Formula  Space group  Method  Result
BaSb  P-62m, No. 189  r2SCAN+rVV10  energy above the hull (EAH) 2 meV atom⁻¹; energy of cohesion 3.73 eV per atom; ρ_calc 5.02 g/cm^3; SOC-corrected formation energy -1.224 eV per atom
TiWB4  Immm, No. 71  DFT-r2SCAN  Bader volume averaged over Ti sites 8.1 Å3; Bader volume averaged over W sites 12.2 Å3; Bader volume averaged over B sites 7.8 Å3